## SrZn(OH)4·H2O [P-1]
DFT-r2SCAN results
elastic constant (C11): 62.9 GPa
elastic constant (C12): 35.0 GPa
elastic constant (C13): 30.2 GPa
elastic constant (C22): 52.7 GPa
elastic constant (C23): 25.3 GPa
elastic constant (C33): 72.3 GPa